{"formula": "RbScTe2", "sg": "R-3m, #166", "xc": "DFT (r2SCAN)", "magnetization M [μB per atom]": 0.00}
{"formula": "Gd3BiO7", "sg": "Cmcm, #63", "xc": "DFT (r2SCAN)", "rigidity modulus [GPa]": 78.3, "E [GPa]": 201, "Poisson ratio": 0.28, "calculated density [g/cm³]": 8.35, "incompressibility K [GPa]": 153, "universal elastic anisotropy (AU)": 0.02}
{"formula": "MnFe6P4", "sg": "P-6m2, #187", "xc": "DFT (r2SCAN)", "average interband dielectric loss factor ε″ over the 800–2500 nm band": 37}
{"formula": "FrTl3Cl8", "sg": "P-3m1, #164", "xc": "r²SCAN+rVV10", "energy above the convex hull [meV per atom]": 108, "calculated density [g/cm³]": 3.59, "ΔEf with SOC [eV per atom]": -1.129}